Calculated properties

Li2RhF6 in P4_2/mnm, No. 136, neutral Rh monovacancy, Rh-rich | DFT (r2SCAN) | change of net moment 3 μB
C12H26Cl4N2O2Pt in P-1, No. 2 | r2SCAN + spin-orbit coupling | valence spin splitting 0.00 meV | valence spin splitting coefficient α 0.00 eV Å | conduction spin splitting 0.00 meV | conduction spin splitting coefficient α 0.00 eV Å
UBr2Cl2 in C2/m, No. 12 | hybrid DFT (HSE06) | calculated band gap 2.96 eV
BaGd2ZnO5 in Pnma, No. 62 | r2SCAN+D4 | formation energy -3.14 eV/atom